DFT results

AlTi2Hf in P4/mmm by r2SCAN meta-GGA -> shear modulus 64.2 GPa, Young's modulus 160 GPa, Poisson ratio 0.25, density 6.98 g/cm³, hydrostatic bulk modulus 104 GPa, universal anisotropy index 1.0
BiRuTe in P21/c by r2SCAN meta-GGA -> shear modulus 69 GPa, Young's modulus 171 GPa
AlGaAuCa in Cmc21 by r2SCAN meta-GGA -> shear modulus 47.5 GPa, Young's modulus 118 GPa, Poisson ratio 0.25, density 7.04 g/cm³, hydrostatic bulk modulus 76.0 GPa, universal anisotropy index 0.41
ZnBa3Si2 in P21/c by r2SCAN meta-GGA -> shear modulus 9.5 GPa, Young's modulus 25.4 GPa, Poisson ratio 0.34, density 3.92 g/cm³, hydrostatic bulk modulus 25.8 GPa, universal anisotropy index 1.1
CuRe8Ti5 in P4/mmm by r2SCAN meta-GGA -> shear modulus 113 GPa, Young's modulus 294 GPa
Al4NiNd in Cmcm by r2SCAN meta-GGA -> shear modulus 66 GPa, Young's modulus 160 GPa
BeNaSb in P63/mmc by r2SCAN meta-GGA -> shear modulus 27.2 GPa, Young's modulus 65.4 GPa, Poisson ratio 0.20, density 3.68 g/cm³, hydrostatic bulk modulus 30.5 GPa, universal anisotropy index 2.8; vs expt.: density 3.71 g/cm³ (Ni2In type, directly measured density)
Pd9Zr2Y in P4/mmm by r2SCAN meta-GGA -> shear modulus 81.4 GPa, Young's modulus 210 GPa, Poisson ratio 0.29, density 10.4 g/cm³, hydrostatic bulk modulus 168 GPa, universal anisotropy index 0.17
Zn3TeO4F4 in P2/m by r2SCAN+rVV10 -> shear modulus 53 GPa, Young's modulus 141 GPa
SnSi2O5 in P21/c by r2SCAN meta-GGA -> shear modulus 39 GPa, Young's modulus 89 GPa
barium orthoarsenate (Ba3(AsO4)2) in R-3m by r2SCAN meta-GGA -> shear modulus 36 GPa, Young's modulus 94 GPa
NbCuF6 in Fm-3m by r2SCAN meta-GGA -> shear modulus 7.9 GPa, Young's modulus 22.6 GPa, Poisson ratio 0.43, density 3.34 g/cm³, hydrostatic bulk modulus 50.4 GPa, universal anisotropy index 1.3
Ba6AgN2 in C2/m by r2SCAN+rVV10 -> shear modulus 6.4 GPa, Young's modulus 16.3 GPa, Poisson ratio 0.27, density 4.25 g/cm³, hydrostatic bulk modulus 8.9 GPa, universal anisotropy index 3.4
SrUO4 in R-3m by r2SCAN meta-GGA -> shear modulus 55.4 GPa, Young's modulus 148 GPa, Poisson ratio 0.33, density 7.86 g/cm³, hydrostatic bulk modulus 147 GPa, universal anisotropy index 1.5
C10H14CdN4O4 in P-1 by r2SCAN+rVV10 -> shear modulus 5.1 GPa, Young's modulus 13.7 GPa, Poisson ratio 0.34, density 1.98 g/cm³, hydrostatic bulk modulus 12.2 GPa, universal anisotropy index 10
IrCa3N3 in Cmcm by r2SCAN meta-GGA -> shear modulus 56.8 GPa, Young's modulus 143 GPa, Poisson ratio 0.26, density 5.41 g/cm³, hydrostatic bulk modulus 97.3 GPa, universal anisotropy index 0.35
RhCoBi2O6 in P21/c by r2SCAN+U -> shear modulus 55.3 GPa, Young's modulus 143 GPa, Poisson ratio 0.30, density 9.16 g/cm³, hydrostatic bulk modulus 116 GPa, universal anisotropy index 0.32
RuNi2Ca4C5 in C2/m by r2SCAN meta-GGA -> shear modulus 30.7 GPa, Young's modulus 82.5 GPa, Poisson ratio 0.34, density 3.78 g/cm³, hydrostatic bulk modulus 86.0 GPa, universal anisotropy index 4.8
Cu2Si2As3P in C2 by r2SCAN meta-GGA -> shear modulus 22 GPa, Young's modulus 60 GPa
Cd2GaAlAs2S2 in P21 by r2SCAN meta-GGA -> shear modulus 29 GPa, Young's modulus 76 GPa
SnLaO in P4/nmm by r2SCAN+rVV10 -> shear modulus 30 GPa, Young's modulus 79 GPa
SnTl3Zr12 in Pmmm by r2SCAN meta-GGA -> shear modulus 53 GPa, Young's modulus 136 GPa
HfZr2N3 in Immm by r2SCAN meta-GGA -> shear modulus 161 GPa, Young's modulus 402 GPa
InAuS2 in I-42m by r2SCAN+rVV10 -> shear modulus 8.6 GPa, Young's modulus 23.4 GPa, Poisson ratio 0.36, density 6.20 g/cm³, hydrostatic bulk modulus 27.6 GPa, universal anisotropy index 17